Within r²SCAN, a (110)-oriented surface of Cu4SiP8 [I41/a] (Cu termination above P, Cu and P) is found to have a surface energy of 0.93 J/m2.

Within r²SCAN+rVV10, Nb-terminated 211 MAX-type Nb2AlC(0001) covered by Pb(111) is found to have a work of separation of 2.83 J/m², a work of adhesion (at most twice the metal's surface energy) of 0.931 J/m², a contact angle of 0 degrees and a spacing of 2.48 Å.

Within HSE06, La6BiSe8 [Fm-3m] is found to have a volume of 29.8 Å³/atom.

post-aragonite SrCO3 [Pmmn] was studied in r²SCAN+rVV10, where its formation energy equals -2.43 eV/atom. Experimentally, SrCO3 (Pnma) has a formation enthalpy of -1220.1 kJ/mol (298 K).

Within GAM, Ga7P3As4 [R3m] is found to have a hole mass (harmonic mean over directions) of 0.196 m_e.

CuBaSb2 [P4/nmm] was studied in r²SCAN+rVV10, where its volume equals 28.6 Å³/atom.

Sr2Ca3Pd4 [P21/c] was studied in r²SCAN, where its volume equals 25.9 Å³/atom.

Within r²SCAN+rVV10, AuNaGeTe3 [P21/m] is found to have a quadrupole coupling size (Ge) of 22.8 MHz and a highest NQR line (Ge) of 3.70 MHz.

Pb4MgSeTe4 [I4/mmm] was studied in WC, where its formation energy equals -0.50 eV/atom.

Within r²SCAN, GaCuPd14 [Amm2] is found to have an electrons per atom (filled shells, Pd 4d) of 9.3, a band centre from the Fermi level (filled shells, Pd 4d) of -2.57 eV, an electrons per atom (filled shells, Cu 3d) of 9.8, a band centre from the Fermi level (filled shells, Cu 3d) of -2.08 eV, an electrons per atom (filled shells, Ga 4s) of 1.2 and a band centre from the Fermi level (filled shells, Ga 4s) of -7.02 eV.

Within r²SCAN+rVV10, Yb2S3 (ytterbium sesquisulfide) [Ia-3] is found to have a magnetic moment of 0.20 μB/atom.

VCu3 [Pm-3m] was studied in r²SCAN+SOC, where its density of states within about 0.2 eV of the Fermi level equals 0.508 states/eV per atom, its largest spin moment on one atom equals 2.353 μB and its largest orbital moment on one atom, in size equals 0.012 μB.

ZnMnSe2O8 [I-4m2] was studied in r²SCAN+U, where its electrons per atom (filled shells, O 2p) equals 4.9 and its band centre from the valence band top (filled shells, O 2p) equals -3.12 eV.

AuNa3Te2 [I4132] (+3.6% uniaxial strain along [111], other dimensions held) was studied in PBEsol, where its electron effective mass equals 0.25 m_e.

Within r²SCAN+rVV10, 1L-SnS2/1L-Bi2Se3 is found to have a binding energy of 12.78 meV/Å² and a spacing of 3.421 Å.

Within r²SCAN, FeTa3B7 [Cmcm] is found to have a nearest neighbours (B–B) of 1.70 Å, a nearest neighbours (Fe–B) of 2.14 Å and a nearest neighbours (Ta–B) of 2.37 Å.